Computed values

According to phonons alone in r2SCAN, at 300 K, Co3Ni4CuSi16 (R-3m) (spin-orbit: if heavy) has a ρ_ph(300 K) from r2SCAN with any SOC correction of 9.81 uOhm cm and an electron mean free path at 300 K of 25.1 nm.